First-principles data

Ru$_{2}$CoCuAl$_{2}$ intermetallic in P4/mmm; DFT-r2SCAN; density of states within about 0.2 eV of the Fermi level: 1.003 states/eV per atom
Li2MoO4 in R-3, (11-20) surface, ending in O over 2 O, from the bulk band edges; DFT-r2SCAN; surface ionization energy: 8.64 eV
ZnO2 in Fm-3m; DFT-PBEsol; density of states within about 0.4 eV of the Fermi level: 1.143 states/eV per atom
palladium aluminum phosphide Pd$_{6}$Al$_{2}$P in P$\bar{6}$2m; DFT-r2SCAN; states at the Fermi level per eV per atom of its element (Pd 4d): 0.20; states at the Fermi level per eV per atom of its element (Al 3p): 0.32; states at the Fermi level per eV per atom of its element (P 3p): 0.44
PtAu$_{5}$ intermetallic in C2/m, pressure: 8 GPa; HSE12; calculated band gap: 0.00 eV
Sb2(TeO6)(SO4)2 in R-3; DFT-r2SCAN; net magnetic moment: 0.00 μB/atom
ZrSi2-type HfSi$_{2}$, (010)-plane biaxial strain: +1%; DFT-HSE06; calculated band gap: 0.00 eV; vs experimental value: unstrained HfSi2 (Cmcm): band gap 0 eV (metallic, no gap)
calcium tungsten oxide Ca$_{3}$WO$_{6}$ in C2/m, uniaxially strained by +3% along [100]; DFT-r2SCAN; lattice constant a: 10.01 Å; lattice constant b: 5.700 Å; lattice constant c: 5.684 Å; density: 4.994 g/cm³; mean distance to the nearest neighbour: 2.038 Å; shortest distance from O to its first shell of neighbours: 1.928 Å
calcium ruthenium nitride Ca$_{4}$RuN$_{4}$ in P$\bar{1}$; DFT-r2SCAN; shear modulus: 51 GPa; Young's modulus: 130 GPa
stannite Cu2HgSiTe4 in I-42m; DFT-r2SCAN; bulk modulus: 54 GPa
TaSn$_{2}$Sc$_{3}$Ca$_{3}$O$_{14}$ in P321, pressure: 6 GPa; HSE06+BSE; binding energy of the lowest direct exciton: 0.615 eV; energy of the lowest bright exciton: 4.191 eV; refractive index at 589 nm with excitons: 2.031
La$_{3}$CI$_{5}$ in P$\bar{1}$; r²SCAN+rVV10; mean Bader basin volume (La): 23.8 Å³; mean Bader basin volume (C): 16.4 Å³; mean Bader basin volume (I): 49.5 Å³